According to r2SCAN with HSE06 band edges, a gallium vacancy defect (Vac_Ga) in ordered CuGaSe1.5S0.5 (C2) (defect formation energy minimized over growth conditions) (remark: further charges may be stable) has a midgap formation energy of 1.53 eV.
According to HSE06 with spin–orbit coupling, hole carriers in AlCaLiN2 (P21/c) has a maximum power factor divided by relaxation time at room temperature of 23 ×10¹⁰ W/(m K² s), a maximum power factor divided by relaxation time at 600 K of 52 ×10¹⁰ W/(m K² s) and a maximum power factor divided by relaxation time at 900 K of 62 ×10¹⁰ W/(m K² s).
At the HSE06+D3 level, GaS2 (P-1) shows a B0 of 20 GPa.
According to r2SCAN+U, CoZnP2O7 (P21/c) (300 K) has a lattice thermal conductivity (kL) of 3.1 W/(m K), a κL (isotopically pure) of 3.1 W/(m K), a phonon thermal conductivity for a grain size of 100 nm of 2.4 W/(m K), a thermal diffusivity of the lattice of 1.2 mm²/s, a CV per unit volume of 2.49 MJ/(m³ K) and a heat-capacity-weighted phonon–phonon linewidth in per cent of frequency of 2.5.
At the r2SCAN+rVV10 level, CsHIBr (Pm) shows a Bader volume averaged over Cs sites of 39.7 Å3, a Bader volume averaged over H sites of 4.6 Å3, a Bader volume averaged over I sites of 55.9 Å3 and a Bader volume averaged over Br sites of 42.4 Å3.
At the DFT-r2SCAN level, a randomly substituted solid solution of Al0.5In1.5O3 (R-3c) shows an alloy formation energy relative to the end members of 69.8 meV/atom, an interaction parameter of mixing Ω_mix of 0.930 eV per shared site, a mass per unit volume of 6.64 g/cm3 and a V/V_Vegard − 1 of 0.9 %.
According to r2SCAN+rVV10, the orthorhombic Cu3Ge(001)/hexagonal GaN(10-10) interface (remark: this method failed a lab check: work of separation) has an interface separation energy of 1.66 J/m2.
At the DFT-r2SCAN level, Pd8LaCaB2 (P6/mmm) shows an absorption cross section per particle volume (C_abs/V) for a small sphere immersed in water, 400 to 700 nm of 17 μm²/μm³ and an absorption cross section per particle volume (C_abs/V) for a small sphere immersed in water, 700 to 1350 nm of 6.3 μm²/μm³.